- La4GeAs2S (P2/m): r2SCAN+rVV10 band centre from the Fermi level (filled shells, S 3p) -3.77 eV
- PtSnS3 (Pnma): r2SCAN+rVV10 band centre from the Fermi level (filled shells, S 3p) -4.17 eV
- Cu2SnTe3 (Cc): r2SCAN+rVV10 band centre from the Fermi level (filled shells, Te 5s) -12.04 eV, electrons per atom (filled shells, Te 5p) 4.5, band centre from the Fermi level (filled shells, Te 5p) -3.60 eV